crystal; space group; method; remark; result
tetragonal Bi₂IrAlO₆; P4/mmm; GGA-PBEsol; -; "volume of the conventional unit cell (Z = 1) 115.4 Å³; volume per atom 11.54 Å³"
rhombohedral Mg₂TiGeO₆; R3; rigid-ion Morse (force field); -; "unit-cell volume (hexagonal axes) 307.3 Å³; number of formula units Z 3"
rhombohedral NbTi₂C₂; R3̄m; DFT-LDA; -; unit-cell volume (hexagonal axes, Z = 3) 179.6 Å³
cubic NbIr₂Al; Fm3̄m; r²SCAN; -; "unit-cell volume 244.1 Å³; number of formula units Z 4"
Co2RhIr3; R-3m; r²SCAN; -; "cell volume (hexagonal axes) 476.6 Å³; number of atoms in the cell 36"
tetragonal SrAg₂Si₂; I4/mmm; rev-vdW-DF2; -; "volume of the conventional unit cell (Z = 2) 203.5 Å³; volume per atom 20.35 Å³"
rhombohedral HgMnS₂; R3m; SevenNet-0 (machine-learned potential); not the ground state; "conventional cell volume (hexagonal axes, Z = 3) 293.6 Å³; volume per atom 24.47 Å³"
double perovskite Cs₂NaBiF₆; -; r²SCAN; -; "unit-cell volume 767.6 Å³; number of atoms in the cell 40"
Ca5Al4; C2/m; r²SCAN; -; "cell volume V 529.2 Å³; number of atoms in the cell 18"
rhombohedral RuMo; R3̄m; GGA-PBE; -; "unit cell volume (hexagonal axes) 89.30 Å³; number of formula units Z 3; volume per atom 14.88 Å³"
hexagonal La₂LuScO₆; P6̄m2; MACE-MPA-0 (machine-learned potential); -; "unit cell volume 194.3 Å³; number of formula units Z 1"
Ag7Zr6F31; R-3; HSE; -; "volume of the unit cell (hexagonal axes) 1690 Å³; number of atoms in the cell 132"
Sr2H2BrI; P4mm; PET-MAD-S 1.6+D3(BJ) (machine-learned potential); -; conventional cell volume (6 atoms) 141.1 Å³
trigonal RaMgPH; P3m1; SCAN+rVV10; -; "unit cell volume (4 atoms) 89.60 Å³; volume per atom 22.40 Å³"
trigonal PbTaNbO₆; P3̄1c; r²SCAN; -; "volume of the unit cell 261.2 Å³; number of formula units Z 2"
orthorhombic Sr₂ZnBi₂; Ibam; SevenNet-l3i5 (machine-learned potential); -; "unit-cell volume 696.7 Å³; number of atoms in the cell 20; volume per atom 34.84 Å³"
tetragonal rutile VO₂; -; PET-OMat-S (machine-learned potential); doubtful: it relaxed to a cell whose proportions differ from the given one's by over 8%; "unit cell volume 61.81 Å³; number of formula units Z 2; volume per atom 10.30 Å³"
CuOI; Pna21; DFT-LDA; -; "unit cell volume (Z = 16) 1111 Å³; volume per atom 23.16 Å³"
In2Al3N5; R3m; SevenNet-0+D3(BJ) (machine-learned potential); -; conventional cell volume (hexagonal axes, 30 atoms) 375.1 Å³
tetragonal HfPbGe₂; P4̄m2; GGA-PBEsol; -; cell volume V (Z = 1) 119.3 Å³
HfTa5Se3; Pmmn; r²SCAN+rVV10; -; unit-cell volume (18 atoms) 345.8 Å³
rhombohedral NaAsCO; R3m; SevenNet-l3i5 (machine-learned potential); -; "volume of the unit cell (hexagonal axes, Z = 3) 392.9 Å³; volume per atom 32.74 Å³"
NaCu2VO4; I-42m; r²SCAN+U; -; "volume of the conventional unit cell 197.3 Å³; number of formula units Z 2"
triclinic Ag₂TlBiI₄Br₂; P1; r²SCAN; -; "conventional cell volume 386.9 Å³; number of formula units Z 1; volume per atom 38.69 Å³"